DFT results

Compound & Space group & Case & Method & Remark & Result \\
\hline
Mo5Si3 & P63/mcm & - & r²SCAN & - & electron-phonon coupling parameter λ$_{ep}$ 0.64; relative contribution of the three lowest phonon branches to λ 12 %; superconducting transition temperature 4.3 K; anisotropic superconducting transition temperature 4.2 K; McMillan T$_c$ 4.6 K; Allen–Dynes T$_c$ 4.8 K \\
O6 Sr1 Te1 Zr1 & P-31c, #163 & at 300 K & r²SCAN & - & median phonon mean free path for heat conduction 24 nm; κ-weighted median phonon speed 2.4 km s⁻¹; median relaxation time τ of the heat carriers 9.5 ps \\
BaV4O9 & P4/n & - & r2SCANh & - & calculated bandgap energy 3.2 eV \\
Mg2Ni3O8 & C2/m & N substituting for O (next to 1 Mg and 2 Ni), 1 in 16 & SCAN+rVV10 & doubtful: it includes the strain energy of another functional's geometry & energy of substitution 3.5 eV \\